DFT results

Ca<sub>2</sub>HfTiO<sub>6</sub> in P4/mcc by AK13 (remark: doubtful) → orientationally averaged effective hole mass (harmonic average) 0.896 m₀
Ba<sub>3</sub>As<sub>2</sub>S<sub>8</sub> in P-3m1, under biaxial strain of +1.5% in the (0001) plane by PBEsol (remark: doubtful) → orientationally averaged effective hole mass (harmonic average) 0.713 m₀
Y4ScAlO9 in P21/c by PBEsol (remark: doubtful) → orientationally averaged effective hole mass (harmonic average) 4.412 m₀
Ba<sub>3</sub>Ca<sub>3</sub>Bi<sub>2</sub>SbH<sub>3</sub> in R32 by r2SCAN → orientationally averaged effective hole mass (harmonic average) 0.845 m₀, highest zone-center phonon frequency of the computed cell 770.8 cm-1, mixing energy relative to BaCaBiH and BaCaSbH in the P-6m2 structure 0.452 meV per atom
monoclinic Ag₂ZnGeS₄ in Pc by PBEsol+D3(BJ) → orientationally averaged effective hole mass (harmonic average) 0.404 m₀
Ba<sub>2</sub>MgBi<sub>2</sub> in Cmc2<sub>1</sub> by MS-PBEl → orientationally averaged effective hole mass (harmonic average) 0.213 m₀
Sr3Bi2Se6 in R-3m by r2SCAN+D3(BJ) → orientationally averaged effective hole mass (harmonic average) 0.658 m₀
Bi<sub>12</sub>HfO<sub>20</sub> in I23, under biaxial strain of +2.4% in the (001) plane by PBEsol → orientationally averaged effective hole mass (harmonic average) 1.042 m₀, E<sub>strain</sub> 6.614 meV per atom, mean in-plane stress (negative in compression) 2.908 GPa
cubic perovskite potassium niobate, at 12 GPa by LAK (remark: doubtful) → orientationally averaged effective hole mass (harmonic average) 1.511 m₀
Y<sub>2</sub>H<sub>2</sub>Se<sub>3</sub>S in Pm by rVV10 → orientationally averaged effective hole mass (harmonic average) 0.522 m₀, shear modulus (VRH average) 17.13 GPa, Hill Young's modulus E<sub>H</sub> 42.62 GPa, highest zone-center phonon frequency of the computed cell 2250 cm-1, mixing energy relative to YHSe<sub>2</sub> and YHS<sub>2</sub> in the Pmn21 structure 11.16 meV per atom, VRH Poisson's ratio 0.244
BeCdZn2S4 in I-42m by GLLB-SC → orientationally averaged effective hole mass (harmonic average) 0.624 m₀
RaCaPd<sub>2</sub>O<sub>6</sub> in P3m1 by LDA → orientationally averaged effective hole mass (harmonic average) 2.655 m₀